Simulation summary

formula; theory; remark; result; experimental value
GaAs/Al0.0625Ga0.9375As0.75Sb0.25 on GaAs(110); HSE06 + spin-orbit coupling; -; "conduction band offset ΔEc (positive if lower in GaAs) 0.117 eV; valence band offset ΔEv (positive if lower in Al0.0625Ga0.9375As0.75Sb0.25) -0.376 eV; theoretical energy gap of GaAs 1.304 eV; theoretical energy gap of Al0.0625Ga0.9375As0.75Sb0.25 1.046 eV"; -
In0.0625Ga0.9375As0.5625Sb0.4375–In0.5625Al0.4375As0.9375Sb0.0625 heterointerface on a (001) InP substrate; HSE06 + spin-orbit coupling; -; "conduction band offset ΔEc (positive if lower in In0.0625Ga0.9375As0.5625Sb0.4375) 0.00801 eV; valence band offset ΔEv (positive if lower in In0.5625Al0.4375As0.9375Sb0.0625) 0.515 eV; theoretical energy gap of In0.0625Ga0.9375As0.5625Sb0.4375 0.648 eV; theoretical energy gap of In0.5625Al0.4375As0.9375Sb0.0625 1.17 eV"; -
Al0.3125Ga0.6875As/Al0.9375Ga0.0625As on GaAs(001); HSE06 + spin-orbit coupling; -; "conduction band offset ΔEc (positive if lower in Al0.3125Ga0.6875As) -0.117 eV; valence band offset ΔEv (positive if lower in Al0.9375Ga0.0625As) 0.367 eV; theoretical energy gap of Al0.3125Ga0.6875As 1.718 eV; theoretical energy gap of Al0.9375Ga0.0625As 1.968 eV"; -
InAlSb (50% In)–MgSeTe (75% Te) heterointerface on a (110) In0.5Al0.5Sb substrate; HSE06 + spin-orbit coupling; this method failed a lab check: barrier for electrons; conduction band offset ΔEc (positive if lower in In0.5Al0.5Sb) 0.304 eV; -
InGaSb (31.25% In)–InAlSb (25% In) heterointerface on a (110) In0.25Al0.75Sb substrate; HSE06 + spin-orbit coupling; -; "conduction band offset ΔEc (positive if lower in In0.3125Ga0.6875Sb) 0.812 eV; valence band offset ΔEv (positive if lower in In0.25Al0.75Sb) 0.352 eV; theoretical energy gap of In0.3125Ga0.6875Sb 0.251 eV; theoretical energy gap of In0.25Al0.75Sb 1.415 eV"; -
InAs–AlGaSb (93.75% Al) heterointerface on a (001) AlSb substrate; HSE06 + spin-orbit coupling; -; "conduction band offset ΔEc (positive if lower in InAs) 1.45 eV; valence band offset ΔEv (positive if lower in Al0.9375Ga0.0625Sb) -0.133 eV; theoretical energy gap of InAs 0.175 eV; theoretical energy gap of Al0.9375Ga0.0625Sb 1.50 eV"; -
PbSnO3–Ba0.5Sr0.5HfO3 heterointerface on a (001) Ba0.5Pb0.5SnO3 substrate; a dielectric-dependent hybrid + spin-orbit coupling; this method failed a lab check: barrier for electrons; conduction band offset ΔEc (positive if lower in PbSnO3) 2.12 eV; -
Zn0.9375Cd0.0625Te/Zn0.875Mg0.125Te on Zn0.875Mg0.125Te(001); HSE06 + spin-orbit coupling; -; "conduction band offset ΔEc (positive if lower in Zn0.9375Cd0.0625Te) 0.018 eV; valence band offset ΔEv (positive if lower in Zn0.875Mg0.125Te) 0.108 eV; theoretical energy gap of Zn0.9375Cd0.0625Te 1.888 eV; theoretical energy gap of Zn0.875Mg0.125Te 2.013 eV"; -
InGaAs (93.75% In)–In0.8125Al0.1875As0.125P0.875 heterointerface on a (001) AlAs0.25Sb0.75 substrate; HSE06 + spin-orbit coupling; -; "conduction band offset ΔEc (positive if lower in In0.9375Ga0.0625As) 0.644 eV; valence band offset ΔEv (positive if lower in In0.8125Al0.1875As0.125P0.875) 0.288 eV; theoretical energy gap of In0.9375Ga0.0625As 0.321 eV; theoretical energy gap of In0.8125Al0.1875As0.125P0.875 1.25 eV"; -
SiSn (12.5% Sn)–Si heterointerface on a (001) Si0.375Ge0.625 substrate; HSE06 + spin-orbit coupling; -; "conduction band offset ΔEc (positive if lower in Si0.875Sn0.125) -0.283 eV; valence band offset ΔEv (positive if lower in Si) 0.164 eV; theoretical energy gap of Si0.875Sn0.125 0.830 eV; theoretical energy gap of Si 0.711 eV"; -
In0.0625Al0.75Ga0.1875As0.75P0.25–GaAs heterointerface on a (001) GaAs substrate; HSE06 + spin-orbit coupling; -; "conduction band offset ΔEc (positive if lower in In0.0625Al0.75Ga0.1875As0.75P0.25) -0.134 eV; valence band offset ΔEv (positive if lower in GaAs) -0.515 eV; theoretical energy gap of In0.0625Al0.75Ga0.1875As0.75P0.25 1.953 eV; theoretical energy gap of GaAs 1.304 eV"; -
Hg0.5Cd0.5S0.8125Te0.1875/InAs on InAs(110); HSE06 + spin-orbit coupling; this method failed a lab check: barrier for electrons; conduction band offset ΔEc (positive if lower in Hg0.5Cd0.5S0.8125Te0.1875) 0.070 eV; -
InAlAs (62.5% In)–InGaAs (68.75% In) heterointerface on a (001) In0.6875Ga0.3125As substrate; HSE06 + spin-orbit coupling; -; "conduction band offset ΔEc (positive if lower in In0.625Al0.375As) -0.460 eV; valence band offset ΔEv (positive if lower in In0.6875Ga0.3125As) -0.180 eV; theoretical energy gap of In0.625Al0.375As 1.098 eV; theoretical energy gap of In0.6875Ga0.3125As 0.457 eV"; -
In0.4375Ga0.5625As/In0.375Al0.625As on InP(001); HSE06 + spin-orbit coupling; -; "conduction band offset ΔEc (positive if lower in In0.4375Ga0.5625As) 0.671 eV; valence band offset ΔEv (positive if lower in In0.375Al0.625As) 0.313 eV; theoretical energy gap of In0.4375Ga0.5625As 0.627 eV; theoretical energy gap of In0.375Al0.625As 1.611 eV"; -
GaSb–AlSb heterointerface on a (001) GaSb substrate; HSE06 + spin-orbit coupling; -; "conduction band offset ΔEc (positive if lower in GaSb) 0.417 eV; valence band offset ΔEv (positive if lower in AlSb) 0.450 eV; theoretical energy gap of GaSb 0.589 eV; theoretical energy gap of AlSb 1.456 eV"; the interface of GaSb with AlSb: conduction band offset = 0.487 eV (AlSb's edge is the higher, 300 K), valence band offset = 0.4 eV (in size)
AlGaP (62.5% Al)–AlGaP (31.25% Al) heterointerface on a (001) Al0.3125Ga0.6875P substrate; HSE06 + spin-orbit coupling; -; "conduction band offset ΔEc (positive if lower in Al0.625Ga0.375P) 0.193 eV; valence band offset ΔEv (positive if lower in Al0.3125Ga0.6875P) -0.183 eV; theoretical energy gap of Al0.625Ga0.375P 2.222 eV; theoretical energy gap of Al0.3125Ga0.6875P 2.232 eV"; -
Al0.125Ga0.875As/AlAs0.8125P0.1875 on GaAs(001); HSE06 + spin-orbit coupling; -; "conduction band offset ΔEc (positive if lower in Al0.125Ga0.875As) -0.063 eV; valence band offset ΔEv (positive if lower in AlAs0.8125P0.1875) 0.583 eV; theoretical energy gap of Al0.125Ga0.875As 1.439 eV; theoretical energy gap of AlAs0.8125P0.1875 1.959 eV"; -
AlGaAs (31.25% Al)–In0.125Ga0.875As0.875P0.125 heterointerface on a (001) In0.125Al0.875As substrate; HSE06 + spin-orbit coupling; -; "conduction band offset ΔEc (positive if lower in Al0.3125Ga0.6875As) -0.306 eV; valence band offset ΔEv (positive if lower in In0.125Ga0.875As0.875P0.125) -0.138 eV; theoretical energy gap of Al0.3125Ga0.6875As 1.56 eV; theoretical energy gap of In0.125Ga0.875As0.875P0.125 1.12 eV"; -
GaSb–In0.75Ga0.25As0.4375Sb0.5625 heterointerface on a (001) GaSb substrate; HSE06 + spin-orbit coupling; -; "conduction band offset ΔEc (positive if lower in GaSb) -0.568 eV; valence band offset ΔEv (positive if lower in In0.75Ga0.25As0.4375Sb0.5625) 0.101 eV; theoretical energy gap of GaSb 0.589 eV; theoretical energy gap of In0.75Ga0.25As0.4375Sb0.5625 0.123 eV"; -
ZnSTe (37.5% Te)–Zn0.8125Cd0.1875S0.5625Se0.4375 heterointerface on a (110) GaAs substrate; HSE06 + spin-orbit coupling; -; "conduction band offset ΔEc (positive if lower in ZnS0.625Te0.375) -0.266 eV; valence band offset ΔEv (positive if lower in Zn0.8125Cd0.1875S0.5625Se0.4375) 0.679 eV; theoretical energy gap of ZnS0.625Te0.375 1.987 eV; theoretical energy gap of Zn0.8125Cd0.1875S0.5625Se0.4375 2.400 eV"; -